| Crystal | Symmetry | Theory | Result |
|---|---|---|---|
| Y2AsP | P4/mmm, tetragonal | PBEsol | unit cell volume 91.51 Å³; number of atoms in the cell 4 |
| Sc2OSe2 | C2/m, monoclinic | r2SCAN | unit cell volume (Z = 4) 405.6 Å³; volume per atom 20.28 Å³ |